With DFT-PBE, we obtain for monoclinic gallium indium oxide GaIn$_{3}$O$_{6}$ (#8) a unit cell volume (20 atoms) of 273.0 Å³ and a volume per atom of 13.65 Å³.
With SevenNet-0 (machine-learned potential), we obtain for tetragonal lanthanum tantalum oxide LaTaO$_{4}$ (#115) a unit cell volume (Z = 1) of 74.71 Å³.
Calculations on V6Cr3MoAl2 (I4mm) with DFT-PBEsol yield a unit cell volume (Z = 2) of 312.5 Å³.
With DFT (r2SCAN), we obtain for rhombohedral Nb$_{3}$Mo$_{3}$Os$_{2}$ intermetallic (#155) a unit cell volume (hexagonal axes, Z = 3) of 388.3 Å³.
Calculations on baddeleyite (ZrO$_{2}$) with rigid-ion Morse (force field) yield a unit cell volume of 141.6 Å³ and a number of formula units Z of 4.
With DFT (r2SCAN), we obtain for monoclinic Nb$_{2}$TiO$_{7}$ a unit cell volume of 803.4 Å³ and a number of atoms in the cell of 60.
With r2SCAN+D3(BJ)-ATM, we obtain for In2Ga2SSe3 (P3m1) a unit cell volume of 211.8 Å³, a number of formula units Z of 1 and a volume per atom of 26.47 Å³.
Calculations on trigonal Sn$_{2}$BO$_{3}$Cl (#150) with DFT (r2SCAN) yield a unit cell volume (7 atoms) of 127.4 Å³.
With vdW-DF-cx, we obtain for monoclinic gallium bromide GaBr$_{2}$ (#8) a unit cell volume (12 atoms) of 391.2 Å³.
With MACE-MPA-0 (machine-learned potential), we obtain for cubic aluminum zirconium oxide Al$_{2}$Zr$_{2}$O$_{7}$ (#227) a unit cell volume of 999.7 Å³ and a number of formula units Z of 8.
Calculations on tetragonal gold zinc tin sulfide Au$_{2}$ZnSnS$_{4}$ (#121) with SCAN yield a unit cell volume (Z = 2) of 357.6 Å³ and a volume per atom of 22.35 Å³.
Calculations on rhombohedral cobalt tin oxide CoSnO$_{3}$ (#148) with DFT-PBE yield a unit cell volume (hexagonal axes, 30 atoms) of 351.8 Å³.